r2SCAN meta-GGA run on Nb3Ru3Ir2 (Pmmm) finished: shear modulus = 107 GPa, Young's modulus of elasticity = 285 GPa, Poisson coefficient = 0.33, density ρ = 13.1 g/cc, B = 276 GPa, universal anisotropy factor AU = 0.62
r2SCAN meta-GGA run on tetragonal SrMnPF (P4/nmm) finished: Sr RMS displacement per axis at 0 K = 0.041 angstrom, Mn RMS displacement per axis at 0 K = 0.044 angstrom, P RMS displacement per axis at 0 K = 0.050 angstrom, F RMS displacement per axis at 0 K = 0.061 angstrom
SevenNet-l3i5 (machine-learned potential) run on monoclinic AuInGeSe₂S₂ (C2), 1 + 1 superlattice finished: cell volume per atom = 25.6 A^3/atom
r2SCAN meta-GGA run on orthorhombic YScPtCu (Amm2) finished: 400–700 nm absorption cross section per volume of a sphere in water in the small-particle limit = 24 μm²/μm³, 700–1350 nm absorption cross section per volume of a sphere in water in the small-particle limit = 5.2 μm²/μm³
r2SCAN meta-GGA run on trigonal MgHgS₂ (P3m1) (remark: signs depend on the cell's orientation) finished: NLO coefficient d22 = -25.3 pm/V, NLO coefficient d33 = -17.6 pm/V, NLO coefficient d31 = -1.01 pm/V
r²SCAN with HSE06 band edges run on rutile SnO2 (P42/mnm), Se on O's site, in the growth that favours it most finished: formation energy (charge +3, Fermi level at VBM) = -0.34 eV, formation energy (charge 0, Fermi level at VBM) = 3.67 eV
LC-ωPBE run on rhombohedral ZnSe (R3m), +2% biaxial strain in the (0001) plane finished: calculated smallest valence-to-conduction band gap at the same k-point = 6.958 eV, ΔE vs. the undeformed cell = 8.177 meV/atom, mean biaxial stress (tension positive) = 2.905 GPa; vs experiment: unstrained ZnSe (F-43m): band gap = 2.58 eV (298 K)
rVV10 run on rutile-type MnF₂ (remark: in its own antiferromagnetic order) finished: net magnetization = 0.00 μB per atom
r2SCAN meta-GGA run on orthorhombic Y₂Pt (Pnma), neutral Y-site vacancy, site 4c at 0.01 0.25 0.17, Y-rich finished: ΔEf without atomic relaxation = 2.83 eV, total magnetic moment change ΔM = 0.0 Bohr magnetons
r2SCAN meta-GGA run on monoclinic BaSrRhO₃ (C2/m) finished: local magnetic moment on Rh = 0.58 Bohr magnetons
r2SCAN meta-GGA run on SrCa3 (Pmm2) finished: local magnetic moment on Sr = 0.03 Bohr magnetons
Boltzmann equation in r²SCAN run on triclinic Cu₂ZnSiSe₂S₂ (P1), temperature: 300 finished: r2SCAN BTE lattice thermal conductivity at 300 K, averaged over x, y and z = 5.02 W/m-K, lattice contribution to the thermal conductivity along the least conducting axis at 300 K, calculated by solving the BTE with the r²SCAN functional = 4.74 W/m-K, κph anisotropy ratio (max/min, 300 K, r2SCAN-BTE) = 1.11, average relative linewidth ⟨Γ/ω⟩ at 300 K from the r2SCAN phonon Boltzmann equation = 2.58 %, fractional contribution of intermode tunnelling to κph at T = 300 K from the phonon Boltzmann equation in r2SCAN = 1.94 %
r2SCAN meta-GGA run on monoclinic K₂SrAcO₄ (P2/m) finished: DOS at EF with SOC = 0.39 per eV per atom
r2SCAN meta-GGA run on La2MgIn8 (P4/mmm) finished: bulk modulus B0 = 50 GPa
r2SCAN meta-GGA run on orthorhombic Ba₆Zn₅In (Cmmm) finished: 400–700 nm absorption cross section per volume of a sphere in water in the small-particle limit = 36 μm²/μm³, 700–1350 nm absorption cross section per volume of a sphere in water in the small-particle limit = 7.7 μm²/μm³
r²SCAN shifted to the HSE06 gap run on tetragonal TbZn₂PN₄ (I4̄2m) finished: refractive index perpendicular to the c axis at 589 nm = 2.46, refractive index along the c axis at 589 nm = 2.35
r2SCAN meta-GGA run on film of TiB₂ on AlN(0001) finished: interface energy per unit area = 2.50 J/m2
r²SCAN+SOC run on trigonal BaV₂O₆ (P3̄1m), holes finished: peak relaxation-time-normalized power factor at 300 K = 9.9 ×10¹⁰ W/(m K² s), peak relaxation-time-normalized power factor at 600 K = 26 ×10¹⁰ W/(m K² s), peak relaxation-time-normalized power factor at 900 K = 38 ×10¹⁰ W/(m K² s)
r²SCAN+rVV10 run on rhombohedral PbBi₂Po₂S₂ (R3̄m) finished: mean force-constant self-term for Pb = 47 N/m, mean force-constant self-term for Bi = 80 N/m, mean force-constant self-term for Po = 81 N/m, mean force-constant self-term for S = 49 N/m
DFT (PBEsol) run on tetragonal Sn₄O₅ (I4/m) finished: lowest zone-centre optic mode frequency (negative when imaginary) = -272.1 cm⁻¹
r²SCAN shifted to the HSE06 gap run on monoclinic Y(SH)S (P2₁/m) finished: refractive index n (λ → ∞) = 2.28, ε_inf = 5.22, real part of the complex refractive index at 589 nm = 2.39, birefringence in the long-wavelength limit = 0.086, Δn(589 nm) = 0.103, constringence = 16
r2SCAN meta-GGA run on RbSi (P-43n) finished: Pugh ratio (K/G) = 2.02, longitudinal elastic wave velocity (vl) = 3.11 km s⁻¹, transverse acoustic velocity = 1.70 km s⁻¹, average sound speed v_avg = 1.89 km s⁻¹, characteristic Debye temperature Θ = 172 K, minimum lattice thermal conductivity κ_min = 0.34 W/m-K
r2SCAN meta-GGA run on Y2Pd9Te (P4/mmm) finished: C11 = 195 GPa, C12 = 113 GPa, C13 = 115 GPa, C33 = 185 GPa, C44 = 61.0 GPa, C66 = 63.7 GPa
r²SCAN+rVV10 run on triclinic C₂₂H₁₈O₈ (P1̄) finished: n(C 2p) per atom summed over filled states = 2.7, normalized first moment of the occupied C 2p projected density of states about the VBM = -4.40 eV, n(H 1s) per atom summed over filled states = 0.6, normalized first moment of the occupied H 1s projected density of states about the VBM = -5.68 eV, n(O 2p) per atom summed over filled states = 4.7, normalized first moment of the occupied O 2p projected density of states about the VBM = -3.70 eV
r²SCAN+rVV10 run on tetragonal Hg₄Te₃S (P4̄m2) finished: reflectance at 450 nm = 32 %, reflectance at 550 nm = 34 %, reflectance at 633 nm = 37 %, reflectance at 650 nm = 38 %
r2SCAN meta-GGA run on orthorhombic YRuSn₂ (Cmcm) finished: C11 = 177 GPa, C12 = 62.5 GPa, C13 = 112 GPa, C22 = 177 GPa, C23 = 67.7 GPa, C33 = 140 GPa
HSE06 hybrid DFT run on LuBr2Cl (C2) finished: calculated band-gap energy = 5.24 eV
r²SCAN+rVV10 with HSE06 band edges run on tetragonal Al₂TeSe₂ (I4₁md), Te-on-Al antisite (remark: further charges may be stable) finished: number of unpaired electrons (q = +1) = 0.00, number of unpaired electrons (q = 0) = 1, number of unpaired electrons (q = -1) = 0.00, number of unpaired electrons (q = -3) = 0.00
r²SCAN with HSE06 band edges run on orthorhombic MgSeO₄ (Pnma), interstitial H finished: emission FWHM at 300 K for hole capture in charge state 0 = 0.86 eV
r²SCAN+U run on monoclinic Sr₂MnV₂O₈(OH) (P2₁) finished: average QTAIM atomic volume of Sr = 16.8 Å^3, average QTAIM atomic volume of Mn = 7.8 Å^3, average QTAIM atomic volume of V = 7.3 Å^3, average QTAIM atomic volume of O = 14.6 Å^3, average QTAIM atomic volume of H = 1.3 Å^3
r²SCAN+D4 run on rutile ZnF₂ finished: highest zone-centre mode frequency (LO/TO splitting included) = 526 cm⁻¹
r2SCAN meta-GGA run on tetragonal Ca₂RhGa₇ (P4̄m2) finished: cell volume per atom = 18.9 A^3/atom